Computed values

La3Co4P4 [No. 71] / r2SCAN / mean Bader basin volume (La) 19.9 Å³ / mean Bader basin volume (Co) 13.4 Å³ / mean Bader basin volume (P) 18.7 Å³
SrScGa2Al2 [P-3m1] / r2SCAN / mean Bader basin volume (Sr) 20.7 Å³ / mean Bader basin volume (Sc) 12.5 Å³ / mean Bader basin volume (Ga) 32.1 Å³ / mean Bader basin volume (Al) 16.7 Å³